Calculated properties

Formula & Symmetry & Functional & Remark & Result & experimental value \\
\hline
a-Si$_{0.52}$Y$_{0.42}$Al$_{0.06}$O$_{1.461}$N$_{0.199}$ & - & a learned potential & - & mass density 3.753 g/cm³; total atom concentration 75.404 atoms/nm³; mean cation co-ordination number 5.127 & - \\
amorphous 64.2SnO$_2$-25.8In$_2$O$_3$-10.1WO$_3$ (mol%) & - & r2SCAN+rVV10 & a learned potential made the glass & mass density 6.71 g/cm³ & - \\
CaRe$_2$O$_8$ (calcium rhenium oxide) & No. 164 & r²SCAN & - & ρ 4.37 g/cm³; atomisation energy per atom 5.79 eV/atom & CaRe2O8 (phase not stated): density = 4.94 g/cm³ \\
Zn$_3$C (zinc carbide) & No. 166 & GGA-PBEsol & - & ρ 6.492 g/cm³; average distance from each atom to its closest neighbor 2.257 Å; cell parameter a 3.198 Å; cell length c 18.03 Å; mean radius of the first coordination shell around the zinc site 2.674 Å & - \\
MgMnAs (magnesium manganese arsenide) & No. 129 & r²SCAN & - & ρ 4.93 g/cm³ & - \\
Fe$_{63}$P$_{18}$Si$_{14}$B$_5$ metallic glass & - & r²SCAN & a learned potential made the glass & mass density 6.49 g/cm³ & - \\
Pr-Ag-Zn compound PrAgZn & No. 44 & r²SCAN & - & ρ 7.70 g/cm³; decomposition energy ΔE$_d$ (compound minus competing phases) 2 meV/atom; D(E$_F$) 0.72 per eV per atom & - \\
Ba-Pt-In compound Ba$_2$PtIn$_3$ & No. 8 & GGA-PBEsol & - & ρ 7.82 g/cm³; decomposition energy ΔE$_d$ (compound minus competing phases) 45 meV/atom; D(E$_F$) 0.38 per eV per atom & - \\
amorphous 49SnO$_2$-37ZnO-14WO$_3$ (mol%) & - & r2SCAN+rVV10 & a learned potential made the glass & mass density 6.422 g/cm³; Young's modulus of elasticity 94.7 GPa; mean number of nearest neighbours around a cation 5.21; bond length (mean) 2.013 Å; energy of formation -1.80 eV/atom & - \\
Fe$_{41}$Ni$_{30}$B$_{22}$Zr$_7$ metallic glass & - & r²SCAN & a learned potential made the glass & mass density 7.59 g/cm³ & - \\
KMnTe$_2$ (potassium manganese telluride) & No. 119 & r²SCAN & - & ρ 4.31 g/cm³; decomposition energy ΔE$_d$ (compound minus competing phases) 127 meV/atom; atomisation energy per atom 2.90 eV/atom; D(E$_F$) 0.38 per eV per atom & - \\
ordered W$_{0.5}$Mo$_{0.5}$O$_3$ & No. 225 & GGA-PBEsol & - & ρ 5.71 g/cm³; decomposition energy ΔE$_d$ (compound minus competing phases) 58 meV/atom & - \\
Ti-Fe-Al compound TiFeAl & No. 74 & r²SCAN & - & ρ 5.03 g/cm³; decomposition energy ΔE$_d$ (compound minus competing phases) 22 meV/atom; atomisation energy per atom 4.66 eV/atom; D(E$_F$) 0.52 per eV per atom & - \\
Ga$_2$Al$_4$O$_9$ (gallium aluminum oxide) & No. 12 & r²SCAN & - & ρ 4.48 g/cm³; decomposition energy ΔE$_d$ (compound minus competing phases) 10 meV/atom; atomisation energy per atom 5.93 eV/atom & - \\
Hf$_2$Mn$_4$AuGa$_2$C$_3$ & No. 63 & r²SCAN & - & ρ 10.17 g/cm³; decomposition energy ΔE$_d$ (compound minus competing phases) 113 meV/atom; atomisation energy per atom 5.21 eV/atom; D(E$_F$) 0.44 per eV per atom & - \\
La3Au5Si2 & Cm & r²SCAN & - & ρ 10.44 g/cm³; decomposition energy ΔE$_d$ (compound minus competing phases) 33 meV/atom; atomisation energy per atom 4.67 eV/atom; D(E$_F$) 0.48 per eV per atom & - \\
Al$_4$Si$_3$ (aluminum silicide) & No. 123 & r²SCAN & - & ρ 2.78 g/cm³; decomposition energy ΔE$_d$ (compound minus competing phases) 319 meV/atom; atomisation energy per atom 3.73 eV/atom; D(E$_F$) 0.41 per eV per atom & - \\
K-Bi compound KBi$_2$ & No. 227 & r²SCAN & - & ρ 7.03 g/cm³; atomisation energy per atom 2.16 eV/atom; D(E$_F$) 0.39 per eV per atom & - \\
VCoGe (vanadium cobalt germanide) & No. 107 & GGA-PBEsol & - & ρ 8.373 g/cm³; average distance from each atom to its closest neighbor 2.453 Å; cell parameter a 2.731 Å; cell length c 9.708 Å; average distance from the V site to its 14 nearest neighbors 2.703 Å & - \\
a-Al$_{0.63}$Si$_{0.37}$O$_{0.896}$N$_{0.526}$ & - & a learned potential & - & mass density 2.896 g/cm³; total atom concentration 86.030 atoms/nm³; mean cation co-ordination number 4.197 & - \\
Li2MgHfZrN4 & R3m & r²SCAN & - & ρ 6.34 g/cm³; decomposition energy ΔE$_d$ (compound minus competing phases) 13 meV/atom; atomisation energy per atom 5.47 eV/atom & - \\
Mg3NiRh2 & Cmmm & GGA-PBEsol & - & ρ 6.52 g/cm³; decomposition energy ΔE$_d$ (compound minus competing phases) 21 meV/atom; D(E$_F$) 0.47 per eV per atom & - \\
BaPdAs & P-6m2 & r²SCAN & - & ρ 6.73 g/cm³; decomposition energy ΔE$_d$ (compound minus competing phases) -43 meV/atom; atomisation energy per atom 4.07 eV/atom; D(E$_F$) 0.48 per eV per atom & - \\
OsIn31P32 & P-43m & r2SCANh & - & ρ 4.81 g/cm³; decomposition energy ΔE$_d$ (compound minus competing phases) 47 meV/atom & - \\